crystal; space group; theory; highest vibration at Γ, without the longitudinal shift [cm⁻¹]; share of the strongest infrared line in the strength of all [%]; strength of the strongest infrared line [km/mol per formula unit]; strength per volume of all the infrared lines [km/mol per Å³]
BaSr2Y2Cu2PtO10; Cm; r2SCAN+U; 652; 12; 1379; 44.53